## Ag4Zn3Al2 (space group P-1)
DFT (r2SCAN) results
d_NN(Zn–Zn): 2.71 Å
Ag–Al nearest-neighbor distance: 2.73 Å

## C14H15ClO2 (space group P21, monoclinic)
r²SCAN+rVV10 results
H–O nearest-neighbor distance: 0.98 Å
C–H nearest-neighbor distance: 1.08 Å
C–O nearest-neighbor distance: 1.23 Å
d_NN(C–C): 1.39 Å
C–Cl nearest-neighbor distance: 1.74 Å

## ZnRh3Nb2 (space group P4/mmm, tetragonal)
DFT (r2SCAN) results
Rh–Zn nearest-neighbor distance: 2.61 Å
Nb–Rh nearest-neighbor distance: 2.73 Å

## ZrCuAgS3 (space group Cmcm, orthorhombic)
DFT (r2SCAN) results
Cu–S nearest-neighbor distance: 2.27 Å
Zr–S nearest-neighbor distance: 2.57 Å
Ag–S nearest-neighbor distance: 2.87 Å

## U2RaRb2O7 (space group I4/mmm, tetragonal)
r²SCAN+U results
U–O nearest-neighbor distance: 1.97 Å
Rb–O nearest-neighbor distance: 2.84 Å
Ra–O nearest-neighbor distance: 3.00 Å

## NbCa3O6 (space group R-3, rhombohedral)
DFT (r2SCAN) results
Nb–O nearest-neighbor distance: 1.99 Å
Ca–O nearest-neighbor distance: 2.30 Å

## ZnIr2RuMg2Y3 (space group Amm2, orthorhombic)
DFT (r2SCAN) results
Ru–Zn nearest-neighbor distance: 2.58 Å
Mg–Ru nearest-neighbor distance: 2.69 Å
Mg–Ir nearest-neighbor distance: 2.76 Å
Y–Ru nearest-neighbor distance: 2.86 Å
Y–Ir nearest-neighbor distance: 2.93 Å

## TlBaCs2Sb2 (space group Pmc21, orthorhombic)
r²SCAN+rVV10 results
Tl–Sb nearest-neighbor distance: 3.10 Å
Ba–Sb nearest-neighbor distance: 3.51 Å
Cs–Sb nearest-neighbor distance: 3.69 Å

## ordered ScGa0.5Al0.5 (space group Pmma, orthorhombic)
DFT (r2SCAN) results
Sc–Ga nearest-neighbor distance: 2.86 Å
Sc–Al nearest-neighbor distance: 2.91 Å

## Ni2La2Ge3 (space group Cmcm, orthorhombic)
DFT (r2SCAN) results
Ni–Ge nearest-neighbor distance: 2.54 Å
d_NN(Ge–Ge): 2.55 Å
La–Ni nearest-neighbor distance: 2.89 Å
La–Ge nearest-neighbor distance: 3.06 Å

## C12H10Cl2NNaO5 (space group P-1, triclinic)
r²SCAN+rVV10 results
C–Cl nearest-neighbor distance: 1.74 Å
Na–O nearest-neighbor distance: 2.28 Å

## FePt12Sn3 (space group P4/mmm)
DFT (r2SCAN) results
Fe–Pt nearest-neighbor distance: 2.74 Å
d_NN(Pt–Pt): 2.74 Å
Pt–Sn nearest-neighbor distance: 2.82 Å

## Zn4Au5Ge (space group P4/mmm, tetragonal)
DFT (r2SCAN) results
Au–Zn nearest-neighbor distance: 2.73 Å
Au–Ge nearest-neighbor distance: 2.91 Å

## ZrNiTeO6 (space group P-31c, trigonal)
r²SCAN+U results
Te–O nearest-neighbor distance: 1.93 Å
Zr–O nearest-neighbor distance: 2.10 Å
Ni–O nearest-neighbor distance: 2.16 Å

## GdFrS2 (space group R-3m, rhombohedral)
r²SCAN+rVV10 results
Gd–S nearest-neighbor distance: 2.80 Å
Fr–S nearest-neighbor distance: 3.54 Å

## Ga3In3AuGe2 (space group P-62m, hexagonal)
DFT (r2SCAN) results
Ga–Ge nearest-neighbor distance: 2.73 Å
Au–Ga nearest-neighbor distance: 2.77 Å
Au–In nearest-neighbor distance: 2.88 Å